DFT results

Pb2SeTe (Pmm2), +1.6% uniaxial strain along [010]
functional: PBEsol
lowest zone-centre optic mode frequency (negative when imaginary): -44.84 1/cm

Mg2TlAl2 (P2/m)
functional: LDA
average volume per atom: 20.0 Å³ per atom

Cs2K2Mg3F10 (I4/mmm)
functional: r2SCAN+rVV10
enthalpy of formation: -3.53 eV per atom

Ta3GdO9 (P21/m, No. 11)
functional: r2SCAN
enthalpy of formation: -3.29 eV per atom

Se2S (C2, No. 5), temp. 600 K
functional: r2SCAN+rVV10
frequency at 50% cumulative lattice thermal conductivity: 43 1/cm
frequency at 90% cumulative lattice thermal conductivity: 99 1/cm

MnSc6P2 (P-62m, No. 189)
functional: r2SCAN
electron occupation of the 3d subshell per scandium atom: 1.9
occupied Sc 3d band centre relative to E_F: -1.79 eV
electron occupation of the 3d subshell per manganese atom: 5.7
occupied Mn 3d band centre relative to E_F: -2.75 eV
electron occupation of the 3p subshell per phosphorus atom: 4.2
occupied P 3p band centre relative to E_F: -3.80 eV

apatite-type Sr10P6O24S, electron transport
functional: r2SCAN with spin–orbit coupling
max. power factor/τ (T = 300 K): 3.9 ×10¹⁰ W/(m K² s)
max. power factor/τ (T = 600 K): 9.8 ×10¹⁰ W/(m K² s)
max. power factor/τ (T = 900 K): 14 ×10¹⁰ W/(m K² s)

ScAu2FeO6 (C2/c, No. 15)
functional: r2SCAN+U shifted to the HSE06 gap
refractive index at 9° from [001] at a wavelength of 589 nm: 2.23
n (λ = 589 nm, E nearly ⊥ bc): 2.82
refractive index for 589 nm light polarised parallel to the b-axis: 2.90

CsAu2Br3 (Cmcm)
functional: SevenNet-0 (machine-learned potential)
remark: doubtful: it relaxed to a cell whose proportions differ from the given one's by over 8%
average volume per atom: 38.3 Å³ per atom

VBaTeO6 (P-31c, No. 163), temp. 300 K
functional: r2SCAN
lattice thermal conductivity (k_L): 3.9 W m-1 K-1
isotopically pure lattice thermal conductivity: 3.9 W m-1 K-1
polycrystalline lattice thermal conductivity (100 nm grain size): 3.0 W m-1 K-1
lattice thermal diffusivity (D_lat): 1.8 mm²/s
C_V: 2.09 MJ/(m³ K)
heat-capacity-weighted anharmonic phonon linewidth as a percentage of frequency: 2.5

a-Ge14Se56Te30
functional: r2SCAN with HSE06's shift
remark: a learned potential made the glass
optical constant n at 1550 nm: 3.045

Zn2GeO4 (Imma, No. 74), using the Zn2ZrO4 cell parameters
functional: PBEsol
lowest zone-centre optic mode frequency (negative when imaginary): 69.98 1/cm

ZnMg3Si2O8 (Cm, No. 8)
functional: HSE06
lowest zone-centre optic mode frequency (negative when imaginary): 79.22 1/cm

hematite (Fe2O3), temp. 300 K
functional: r2SCAN+U
lattice thermal conductivity (k_L): 14 W m-1 K-1
isotopically pure lattice thermal conductivity: 14 W m-1 K-1
polycrystalline lattice thermal conductivity (100 nm grain size): 8.4 W m-1 K-1
lattice thermal diffusivity (D_lat): 4.6 mm²/s
C_V: 3.14 MJ/(m³ K)
heat-capacity-weighted anharmonic phonon linewidth as a percentage of frequency: 1.8
lab value: thermal conductivity 11.23 W/(m K) (hematite, 295 K)

Zn2HgSe2Te (P3m1, No. 156)
functional: N12
calculated energy gap between occupied and unoccupied states: 0.070 eV

AgNi2Hf2 (P4/mbm, No. 127)
functional: r2SCAN
absorption cross section per particle volume (C_abs/V) for a small sphere immersed in water, 400 to 700 nm: 15 μm²/μm³
absorption cross section per particle volume (C_abs/V) for a small sphere immersed in water, 700 to 1350 nm: 6.8 μm²/μm³